First-principles data

compound; space group; method; Drude plasma energy ħΩ_p [eV]; rms band velocity at the Fermi level [×10⁵ m/s]; electrical resistivity times electron MFP [×10⁻¹⁶ Ω m²]; plasma frequency along the direction where it is lowest [eV]; Drude plasma energy (maximum over directions) [eV]; figure of merit ρλ along the optimal transport axis [×10⁻¹⁶ Ω m²]
Y2Rh5InB2; P4/mbm; r2SCAN meta-GGA; 2.99; 4.03; 24.4; 2.49; 3.80; 14.9
Pd₈AuSn₆; R-3, rhombohedral; r2SCAN meta-GGA; 5.37; 7.51; 13.5; 5.09; 5.90; 11.9
Mg2CuAu4Sn; R-3m; r2SCAN meta-GGA; 7.05; 11.3; 11.5; 6.88; 7.13; 11.2
Sc₄MgIr₂Ga; R-3m, rhombohedral; r2SCAN meta-GGA; 2.97; 3.43; 20.4; 2.49; 3.19; 18.3